Simulation summary

1. monoclinic PdSeS (P2<sub>1</sub>/c): rev-vdW-DF2 total magnetic moment per formula unit 0.00 μB
2. monoclinic SnRhCa<sub>2</sub>O<sub>6</sub> (P2<sub>1</sub>/c): r2SCAN total magnetic moment per formula unit 0.00 μB
3. triclinic ZnNi<sub>4</sub>Mn (P-1): r2SCAN total magnetic moment per formula unit 5.74 μB
4. trigonal dicalcium nitride (P-3m1): r2SCAN total magnetic moment per formula unit 0.00 μB
5. monoclinic Cu<sub>6</sub>Ni<sub>4</sub>RhCo<sub>3</sub> (Pm): BEEF-vdW (remark: another spin order may be lower) total magnetic moment per formula unit 7.72 μB
6. orthorhombic ZnMgCo<sub>4</sub>La<sub>2</sub> (Amm2): r2SCAN (remark: another spin order may be lower) total magnetic moment per formula unit 5.08 μB
7. Cu4TiTe4 (P-43m): r²SCAN+rVV10 total magnetic moment per formula unit 0.00 μB
8. Na3U2TiN6 (C2/m): r2SCAN total magnetic moment per formula unit 0.00 μB
9. tetragonal Cu<sub>3</sub>Al<sub>2</sub>Co<sub>2</sub> (I4mm): r2SCAN (remark: another spin order may be lower) total magnetic moment per formula unit 2.34 μB
10. Ba2LuBO2N2 (P4/mmm): r2SCAN total magnetic moment per formula unit 0.00 μB
11. tetragonal SnFeSm (P4/nmm): PBEsol+U (remark: another spin order may be lower) total magnetic moment per formula unit 8.46 μB
12. tetragonal PbCdMg (P4mm): r2SCAN total magnetic moment per formula unit 0.00 μB
13. tetragonal MnPt<sub>4</sub>Al<sub>5</sub> (P4/mmm): r2SCAN (remark: another spin order may be lower) total magnetic moment per formula unit 2.27 μB
14. orthorhombic magnesium hydride (Pmmm): r2SCAN total magnetic moment per formula unit 0.00 μB
15. PbPoS3 (Pnma): r2SCAN total magnetic moment per formula unit 0.00 μB
16. wurtzite gallium phosphide (P6<sub>3</sub>mc): r2SCAN total magnetic moment per formula unit 0.00 μB